Calculated properties

Formula	Symmetry	Functional	Remark	Result
Pd33Se4	P4/mmm	r²SCAN+rVV10	the magnetic order is undecided	largest site-resolved magnetic moment 0.34 μB; saturation magnetisation μ_0M_s 0.08 T; absolute value of the spin polarization at E_F 30 %; energy of the lowest non-ferromagnetic order relative to the ferromagnetic state 0.0 meV per magnetic atom
SrMo2O4	P4/mbm	r²SCAN	the magnetic order is undecided	largest site-resolved magnetic moment 0.77 μB; saturation magnetisation μ_0M_s 0.00 T; absolute value of the spin polarization at E_F 0.00 %; energy of the lowest non-ferromagnetic order relative to the ferromagnetic state -56 meV per magnetic atom
CsGd2Ru6Si4As2	I4/mmm	r²SCAN	the magnetic order is undecided	largest site-resolved magnetic moment 7.07 μB; saturation magnetisation μ_0M_s 0.57 T; absolute value of the spin polarization at E_F 7 %; energy of the lowest non-ferromagnetic order relative to the ferromagnetic state 2 meV per magnetic atom
Mg2MnPd5	Pbam	r²SCAN	-	largest site-resolved magnetic moment 4.12 μB; saturation magnetisation μ_0M_s 0.00 T; absolute value of the spin polarization at E_F 0.00 %; energy of the lowest non-ferromagnetic order relative to the ferromagnetic state -19 meV per magnetic atom
ScMn	P4/mmm	r²SCAN	the magnetic order is undecided	largest site-resolved magnetic moment 3.96 μB; saturation magnetisation μ_0M_s 0.00 T; absolute value of the spin polarization at E_F 0.00 %; energy of the lowest non-ferromagnetic order relative to the ferromagnetic state -3.5 meV per magnetic atom
Sc2Mn3Ru	P63/mmc	GGA-PBEsol	the magnetic order is undecided	largest site-resolved magnetic moment 0.82 μB; saturation magnetisation μ_0M_s 0.11 T; absolute value of the spin polarization at E_F 5 %; energy of the lowest non-ferromagnetic order relative to the ferromagnetic state -4 meV per magnetic atom
HfTi2O3	P-6	r²SCAN+U	-	largest site-resolved magnetic moment 0.70 μB; saturation magnetisation μ_0M_s 0.00 T
TiV2O6	P42/m	r²SCAN+U	-	largest site-resolved magnetic moment 0.79 μB; saturation magnetisation μ_0M_s 0.26 T; energy of the lowest non-ferromagnetic order relative to the ferromagnetic state 2 meV per magnetic atom
TiMoN2	P63/mmc	r²SCANh	-	largest site-resolved magnetic moment 0.27 μB; saturation magnetisation μ_0M_s 0.19 T
GdAlO2	P4/mmm	r²SCAN	the magnetic order is undecided	largest site-resolved magnetic moment 7.23 μB; saturation magnetisation μ_0M_s 0.97 T; absolute value of the spin polarization at E_F 78 %; energy of the lowest non-ferromagnetic order relative to the ferromagnetic state -4 meV per magnetic atom
NiSc2O4	P-1	r²SCAN+U	the magnetic order is undecided	largest site-resolved magnetic moment 1.67 μB; saturation magnetisation μ_0M_s 0.10 T; energy of the lowest non-ferromagnetic order relative to the ferromagnetic state -67 meV per magnetic atom
YV5Co3	Pmm2	r²SCAN	the magnetic order is undecided	largest site-resolved magnetic moment 1.78 μB; saturation magnetisation μ_0M_s 0.09 T; absolute value of the spin polarization at E_F 2 %; energy of the lowest non-ferromagnetic order relative to the ferromagnetic state -31 meV per magnetic atom